DFT results

crystal & symmetry & case & theory & E$_{vac}$ − E$_{VBM}$ [eV] \\
\hline
(01$\bar{1}$2)-oriented Cs$_{2}$NaAl$_{3}$F$_{12}$ surface & R$\bar{3}$m, rhombohedral & outermost layer Cs, subsurface 2 F, from the bulk band edges & r2SCAN & 8.04 \\
(100)-oriented beta-GaAlO$_{3}$ surface & - & outermost layer O, subsurface AlO, from the bulk band edges & r2SCAN & 7.06 \\
(10$\bar{1}$4)-oriented SrZrN$_{2}$ surface & R$\bar{3}$m, rhombohedral & - & r2SCAN & 2.98 \\
(001)-oriented CdGa$_{2}$SnAs$_{4}$ surface & I$\bar{4}$2m, tetragonal & outermost layer a half-occupied layer of Ga, subsurface 2 As, from the bulk band edges & r2SCAN+rVV10 & 4.83 \\